DFT results

Ho2Pd2In in P4/mbm was studied in r2SCAN, where its first-neighbor distance r(Pd–Pd) equals 2.78 Å, its closest Ho–Pd contact distance equals 2.82 Å and its closest Pd–In contact distance equals 3.02 Å.
SbPOF8 in P2_1/c, monoclinic was studied in r²SCAN+rVV10, where its closest P–O contact distance equals 1.47 Å, its closest P–F contact distance equals 1.50 Å and its closest Sb–F contact distance equals 1.87 Å.
Within r²SCAN+rVV10, LiPH2Se2 in C2/m, monoclinic is found to have a closest P–H contact distance of 1.41 Å, a closest P–Se contact distance of 2.17 Å and a closest Li–Se contact distance of 2.62 Å.
Within r²SCAN+U, Ba3LaMn2O8 in Amm2, orthorhombic is found to have a closest Mn–O contact distance of 1.90 Å, a closest La–O contact distance of 2.52 Å and a closest Ba–O contact distance of 2.61 Å.
Within r²SCAN+U, Ni7UO2(BO4)2(BO3)2 in Pnnm, orthorhombic is found to have a closest B–O contact distance of 1.37 Å, a closest U–O contact distance of 1.92 Å and a closest Ni–O contact distance of 1.97 Å.
Within r²SCAN+U, BaAg2PuCl8 in P-1, triclinic is found to have a closest Ag–Cl contact distance of 2.47 Å, a closest Pu–Cl contact distance of 2.60 Å and a closest Ba–Cl contact distance of 3.06 Å.
Au8Al2Sn in C2/m was studied in r2SCAN, where its closest Au–Al contact distance equals 2.59 Å and its closest Au–Sn contact distance equals 2.89 Å.
HfV4B2 in Cmmm, orthorhombic was studied in r2SCAN, where its first-neighbor distance r(B–B) equals 1.77 Å, its closest V–B contact distance equals 2.32 Å and its closest Hf–B contact distance equals 2.57 Å.